According to r²SCAN+rVV10 shifted to the HSE06 gap, NpHCl6 in #2 has a long-wavelength refractive index of 1.90, a clamped-ion dielectric permittivity ε(∞) of 3.61, a refractive index at a wavelength of 589 nm of 1.97, a Δn(λ → ∞) of 0.268, a birefringence at a wavelength of 589 nm of 0.313 and a V-number of 16. At the r²SCAN+rVV10 level, C14H14Br4O5 in #2 shows an electron effective mass for density of states calculations of 9.9 m_0, an effective density of states in the conduction band at room temperature of 7.8e+20 cm^-3, a ΔE to next CB of 0.00 eV, a hole effective mass mh* of 10 m_0, a m*_DOS,h of 7.8 m_0 and a VB effective density of states at room temperature of 5.5e+20 cm^-3. At the DFT (r2SCAN) level, intermetallic Co3Pt5 in #65 shows a mean force-constant self-term for Co of 113 N/m and a mean force-constant self-term for Pt of 202 N/m. According to DFT (r2SCAN), SrBiOsO6 (strontium bismuth osmium oxide) in #163 has a cell volume per atom of 15 Å³/atom. According to DFT (r2SCAN), intermetallic Hf2Co in #12 has an electric field gradient (EFG) Vzz at cobalt nuclei of -4.70 ×10²¹ V/m², an EFG asymmetry (Co) of 0.40, a Co quadrupolar coupling magnitude of 47.8 MHz and a highest pure quadrupole resonance frequency of cobalt of 10.1 MHz. At the DFT (r2SCAN) level, zirconium (Zr) in #72 shows a zirconium 4d density of states at the Fermi energy per eV per zirconium atom of 0.92. According to PET-OMat-S (machine-learned potential), NbPd2 in Immm has a lowest ω_opt(Γ) (< 0 if imaginary) of 126.8 cm^-1. According to DFT (r2SCAN), AgCu5F12 in P-1 (remark: without LO-TO splitting) has an ω_max(Γ) of 530 cm^-1. According to DFT (r2SCAN), ThTlInF6 (thorium thallium indium fluoride) in #174 has a cell volume per atom of 17 Å³/atom. According to DFT (r2SCAN), orthorhombic sodium tetrafluoroborate has a mean force-constant self-term for Na of 44 N/m, a mean force-constant self-term for B of 610 N/m and a mean force-constant self-term for F of 225 N/m. At the DFT (r2SCAN) level, intermetallic V6MoFe in #65 shows an imaginary part of the dielectric constant due to interband transitions at 0.5 eV of 93, an imaginary part of the dielectric constant due to interband transitions at 0.75 eV of 66, an imaginary part of the dielectric constant due to interband transitions at 1 eV of 49, an imaginary part of the dielectric constant due to interband transitions at 1.25 eV of 37, an imaginary part of the dielectric constant due to interband transitions at 1.5 eV of 33 and an imaginary part of the dielectric constant due to interband transitions at 2 eV of 27. According to DFT (r2SCAN), AgBiSCl2 in Cmcm has a b-axis hole mass mh,b of 0.77 m_0, a hole mass parallel to the c-axis of 0.94 m_0 and a m*h,a of 3.4 m_0. According to HSE06 + spin-orbit coupling, InSe3 (indium selenide) in #1 has an intrinsic thermopower at 900 K of -447 uV/K. At the hybrid DFT (HSE06) level, a vacancy on the Cu sublattice (VCu) in emplectite (BiCuS2) shows a trap level Et − Ev (0/-) of 0.06 eV and a trap depth Ec − Et (0/-) of 1.24 eV. At the r²SCAN+rVV10 level, amorphous SiC:H (21 at.% Si, 45 at.% C and 34 at.% H, density 2.309 g/cm³) (remark: a learned potential made the glass) shows a modulus of elasticity in tension of 186 GPa, an average nearest-neighbor bond length of 1.800 angstrom, a formation energy per atom of 0.137 eV atom⁻¹ and a mean normal stress (positive in compression) of 3.8 GPa. According to r²SCAN+rVV10, YMnInTe3 (yttrium manganese indium telluride) in #11 has an energy separation to the next valence band of the same spin of 0.24 eV. According to r²SCAN+rVV10, POCl2F in P21/c has an energy spacing of the two uppermost valence bands of 0.00 eV. According to hybrid DFT (HSE06), Ba3ZnRu2O9 (barium zinc ruthenium oxide) in #194 has a calculated direct band gap of 2.71 eV. At the r²SCAN + spin-orbit coupling level, holes in magnesium boron nitride (Mg3BN3) in #194 shows a Seebeck coefficient S at room temperature and doping concentration 1e+18 cm⁻³ of 723 uV/K, a Seebeck coefficient S at room temperature and doping concentration 1e+19 cm⁻³ of 525 uV/K, a Seebeck coefficient S at room temperature and doping concentration 1e+20 cm⁻³ of 326 uV/K and a Seebeck coefficient S at room temperature and doping concentration 1e+21 cm⁻³ of 131 uV/K. According to DFT-PBEsol, ZnSc2O (zinc scandium oxide) in #160 has an average DOS within approximately ±0.2 eV of the Fermi level of 0.760 states/eV per atom, an average band velocity magnitude at EF of 2.339 10⁵ m/s, a GH of 27.00 GPa, an aggregate Young's modulus Y (VRH) of 74.49 GPa, a second-order elastic constant C11 of 161.9 GPa and a second-order elastic constant C12 of 89.34 GPa. According to DFT (r2SCAN), LaYAu in Amm2 (remark: metallic, and in good metals electrons carry most of the heat) has a B/G of 3.02, a vl of 3.15 km/s, a transverse speed of sound of 1.51 km/s, a mean sound velocity vm of 1.70 km/s, a TD of 165 K and an amorphous limit of the lattice thermal conductivity of 0.36 W/m·K. At the r²SCAN+U+rVV10 level, Rb2WI2Cl4 in #139 shows an energy above the convex hull of 17 meV atom⁻¹ and a ρ of 4.25 g/cm³. At the DFT (r2SCAN) level, intermetallic PdPtAu in #156 shows a DOS(EF) of 1.07 per eV per atom. At the DFT (r2SCAN) level, the (110) surface plane of intermetallic MgZr3Co2 in #123 (d_slab = 8.6 Å) shows an average DOS within approximately ±0.2 eV of the Fermi level of 0.747 states/eV per atom, a spin polarisation near the Fermi level of 16.31 % and a maximum local spin moment of 1.185 μ_B.